Computed values

orthorhombic Mg$_2$GeO$_4$ (Imma) | HSE06 | unit cell volume (56 atoms): 574.0 Å³ | volume per atom: 10.25 Å³